Simulation summary

compound; symmetry; functional; result
Fe20Ge3B6; Fm-3m; DFT-r2SCAN; unit cell volume (116 atoms) 1235 Å³
chalcopyrite CuBS2; -; DFT-PBEsol; "unit cell volume 220.5 Å³; number of atoms in the cell 16; volume per atom 13.78 Å³"
tetragonal Ge4 Ir1 Ni4 Pd1 Si2; I4mm, #107; DFT (LDA); "volume of the conventional unit cell 320.6 Å³; number of atoms in the cell 24"
AlPt; P4/mmm; AM05; volume of the unit cell (Z = 1) 28.54 Å³
cubic Be1 Cl2; Pn-3m, #224; r2SCAN0; cell volume (Z = 24) 3100 Å³
orthorhombic Ba1 Si1; Pnma, #62; r2SCAN+SOC; cell volume V (8 atoms) 250.2 Å³
orthorhombic Br2 Cl2 Mg1 Na2; Cmmm, #65; DFT-r2SCAN; "cell volume V 355.2 Å³; number of formula units Z 2"
orthorhombic La5 Ni1 Te2; Pbam, #55; PET-OMat-S (machine-learned potential); "conventional cell volume 493.2 Å³; number of formula units Z 2"